r2SCAN predicts that Ca6Si2O [Fm-3m] has a minimum calcium–oxygen bond distance d_min of 2.35 Å and a minimum calcium–silicon bond distance d_min of 3.37 Å.

r2SCAN+rVV10 gives Fr3MnH5 [I4/mcm] a minimum manganese–hydrogen bond distance d_min of 1.77 Å and a minimum francium–hydrogen bond distance d_min of 3.07 Å.

r2SCAN predicts that AgAu7In2Sb2 [C2/m] has a minimum gold–indium bond distance d_min of 2.69 Å, a minimum gold–antimony bond distance d_min of 2.78 Å and a minimum silver–gold bond distance d_min of 2.86 Å.

r2SCAN predicts that InMgPt₄Sc₂ [P4/mmm] has a minimum magnesium–platinum bond distance d_min of 2.79 Å, a minimum scandium–platinum bond distance d_min of 2.79 Å and a minimum platinum–indium bond distance d_min of 2.84 Å.

r2SCAN predicts that LuCuSb2 [P4/nmm] has a minimum copper–antimony bond distance d_min of 2.65 Å, a distance between nearest antimony atoms of 2.99 Å and a minimum lutetium–antimony bond distance d_min of 3.12 Å.

r2SCAN gives Ca₃GaIn [Cmcm] a minimum calcium–gallium bond distance d_min of 3.18 Å and a minimum calcium–indium bond distance d_min of 3.20 Å.

r2SCAN gives MgRh₄Sn₂ [R3̄m] a minimum rhodium–tin bond distance d_min of 2.61 Å and a minimum magnesium–rhodium bond distance d_min of 2.66 Å.

r2SCAN predicts that Au₄Ba₂Ge₃Mg [P4̄m2] has a minimum gold–germanium bond distance d_min of 2.66 Å, a minimum magnesium–gold bond distance d_min of 2.70 Å and a minimum barium–gold bond distance d_min of 3.49 Å.

r2SCAN gives AgGa₂Zn₆ [Immm] a minimum zinc–gallium bond distance d_min of 2.56 Å and a minimum silver–zinc bond distance d_min of 2.63 Å.

r2SCAN gives AuCuMgRh [Pmmm] a minimum copper–gold bond distance d_min of 2.68 Å and a minimum magnesium–rhodium bond distance d_min of 2.68 Å.

r2SCAN gives AlV₆W₅ [Immm] a minimum vanadium–tungsten bond distance d_min of 2.61 Å and a minimum vanadium–aluminum bond distance d_min of 2.68 Å.

r2SCAN+U predicts that Rb3Hg2NiF9 [P-3m1] has a minimum nickel–fluorine bond distance d_min of 2.01 Å, a minimum mercury–fluorine bond distance d_min of 2.27 Å and a minimum rubidium–fluorine bond distance d_min of 3.08 Å.

r2SCAN gives AgAu₇Ga₂Sb₂ [I4/mmm] a minimum gold–gallium bond distance d_min of 2.47 Å, a minimum gold–antimony bond distance d_min of 2.76 Å and a minimum silver–gold bond distance d_min of 2.83 Å.

r2SCAN gives P₃S₂TeY₆ [C2/m] a minimum yttrium–phosphorus bond distance d_min of 2.72 Å, a minimum yttrium–sulfur bond distance d_min of 2.86 Å and a minimum yttrium–tellurium bond distance d_min of 3.02 Å.

r2SCAN gives CFe₂Ga₂La [P4/mmm] a minimum iron–carbon bond distance d_min of 2.01 Å, a minimum iron–gallium bond distance d_min of 2.50 Å and a minimum lanthanum–carbon bond distance d_min of 2.82 Å.

r2SCAN gives CsO₈RbTc₂ [R3̄m] a minimum technetium–oxygen bond distance d_min of 1.71 Å, a minimum rubidium–oxygen bond distance d_min of 2.85 Å and a minimum cesium–oxygen bond distance d_min of 3.41 Å.

r2SCAN+rVV10 gives BrF₂Rb₃ [Immm] a minimum rubidium–fluorine bond distance d_min of 2.68 Å and a minimum rubidium–bromine bond distance d_min of 3.53 Å.

r2SCAN predicts that AlCu₂RhSc₄ [R3̄m] has a minimum scandium–rhodium bond distance d_min of 2.70 Å, a minimum scandium–copper bond distance d_min of 2.74 Å and a minimum scandium–aluminum bond distance d_min of 2.88 Å.

r2SCAN+rVV10 predicts that CsI₄RbSn [I4mm] has a minimum tin–iodine bond distance d_min of 3.05 Å, a minimum rubidium–iodine bond distance d_min of 3.63 Å and a minimum cesium–iodine bond distance d_min of 3.70 Å.

r2SCAN+rVV10 predicts that TlCuRhCl6 [C2] has a minimum copper–chlorine bond distance d_min of 2.28 Å, a minimum rhodium–chlorine bond distance d_min of 2.32 Å and a minimum thallium–chlorine bond distance d_min of 3.09 Å.

r2SCAN gives LiMgSn₂Sr [I4̄m2] a distance between nearest tin atoms of 2.82 Å, a minimum lithium–tin bond distance d_min of 2.88 Å, a minimum magnesium–tin bond distance d_min of 2.88 Å and a minimum strontium–tin bond distance d_min of 3.59 Å.

r2SCAN predicts that In₂NiSc [Cmcm] has a minimum nickel–indium bond distance d_min of 2.61 Å and a minimum scandium–nickel bond distance d_min of 2.78 Å.

r2SCAN predicts that KYW2O8 [C2/c] has a minimum tungsten–oxygen bond distance d_min of 1.78 Å, a minimum yttrium–oxygen bond distance d_min of 2.27 Å and a minimum potassium–oxygen bond distance d_min of 2.79 Å.

r2SCAN+rVV10 predicts that Bi₂Mg₂Sr [I4/mmm] has a minimum magnesium–bismuth bond distance d_min of 2.94 Å and a minimum strontium–bismuth bond distance d_min of 3.70 Å.